Crystal	Space group	Functional	Result
BaSrZn2	P4/mmm, tetragonal	r2SCAN	absorption cross section per unit volume of a small sphere in water from 400 to 700 nm 37 μm²/μm³; absorption cross section per unit volume of a small sphere in water from 700 to 1350 nm 6.4 μm²/μm³
roterbärite (BiCuPdSe3)	-	r2SCAN	rate of change of the band gap with pressure 10.7 meV/GPa; calculated band gap volume deformation potential -0.48 eV; calculated slope of the minimum direct gap vs. ln(V/V_0) -0.40 eV; bulk modulus 45.2 GPa
(C10H10N2)(C4O4)	P-1, triclinic	HSE06	calculated band gap E_g 3.3 eV
Mn4Co3Rh	I4/mmm, tetragonal	r2SCAN	unscreened Drude plasma energy 4.43 eV; minimum Drude plasma frequency over polarization directions 4.36 eV; energy of the lowest-lying plasmon 9.24 eV; total solar absorptance of an opaque surface 42 %; T_vis of a 10 nm film 21 %; spectral width of the hyperbolic regime 0.00 eV